Computed values

We ran MACE-MPA-0 (machine-learned potential) on Li1 Na5 O6 (R32) (remark: doubtful: the cell and its end members may not have kept one structure) and found that its alloy formation enthalpy from the P-6m2 parent compounds LiO and NaO is 59.16 meV/atom.